Calculated properties

AuSn3As (C2/m) was studied in r2SCAN+rVV10, where its width of the photon-energy range with hyperbolic dispersion equals 0.00 eV and its avg. Im ε_inter for λ from 800 to 2500 nm equals 34. Within r2SCAN meta-GGA, Sr4AgIn3 (P4/mmm) is found to have a width of the photon-energy range with hyperbolic dispersion of 0.00 eV and an avg. Im ε_inter for λ from 800 to 2500 nm of 23. Within r2SCAN meta-GGA, Ti3Mo2Ir (Cmmm) is found to have a width of the photon-energy range with hyperbolic dispersion of 0.00 eV and an avg. Im ε_inter for λ from 800 to 2500 nm of 36. Within r2SCAN meta-GGA, CaCu2Zn10 (Fmmm) is found to have a width of the photon-energy range with hyperbolic dispersion of 0.00 eV and an avg. Im ε_inter for λ from 800 to 2500 nm of 56. Within r2SCAN meta-GGA, La2CuZn7 (P-4m2) is found to have a width of the photon-energy range with hyperbolic dispersion of 0.00 eV and an avg. Im ε_inter for λ from 800 to 2500 nm of 44. Within r2SCAN meta-GGA, Zn11In3 (Immm) is found to have a width of the photon-energy range with hyperbolic dispersion of 0.00 eV and an avg. Im ε_inter for λ from 800 to 2500 nm of 82. Mg2Pt5ZnSi2 (P4/mbm) was studied in r2SCAN meta-GGA, where its width of the photon-energy range with hyperbolic dispersion equals 0.00 eV and its avg. Im ε_inter for λ from 800 to 2500 nm equals 34. BaSr2Al4 (Immm) was studied in r2SCAN meta-GGA, where its width of the photon-energy range with hyperbolic dispersion equals 0.00 eV and its avg. Im ε_inter for λ from 800 to 2500 nm equals 22. Within r2SCAN meta-GGA, Mg2Ag2Ga (Cmc21) is found to have a width of the photon-energy range with hyperbolic dispersion of 0.00 eV and an avg. Im ε_inter for λ from 800 to 2500 nm of 60. MnRh (Cmmm) was studied in r2SCAN meta-GGA, where its width of the photon-energy range with hyperbolic dispersion equals 0.00 eV and its avg. Im ε_inter for λ from 800 to 2500 nm equals 47. Within r2SCAN meta-GGA, Ba5Au6 (Cmmm) is found to have a width of the photon-energy range with hyperbolic dispersion of 0.00 eV and an avg. Im ε_inter for λ from 800 to 2500 nm of 18. ordered Ba0.5Sr0.5RhIn2 (Amm2) was studied in r2SCAN meta-GGA, where its width of the photon-energy range with hyperbolic dispersion equals 0.00 eV and its avg. Im ε_inter for λ from 800 to 2500 nm equals 30. Within r2SCAN meta-GGA, V6MoRu (Amm2) is found to have a width of the photon-energy range with hyperbolic dispersion of 0.00 eV and an avg. Im ε_inter for λ from 800 to 2500 nm of 52. SrPd (Cmcm) was studied in r2SCAN meta-GGA, where its width of the photon-energy range with hyperbolic dispersion equals 0.00 eV and its avg. Im ε_inter for λ from 800 to 2500 nm equals 27. PtAgAu (C2/m) was studied in r2SCAN meta-GGA, where its width of the photon-energy range with hyperbolic dispersion equals 0.00 eV and its avg. Im ε_inter for λ from 800 to 2500 nm equals 29. Within r2SCAN meta-GGA, BaAg3Zn (P63/mmc) is found to have a width of the photon-energy range with hyperbolic dispersion of 0.00 eV and an avg. Im ε_inter for λ from 800 to 2500 nm of 31.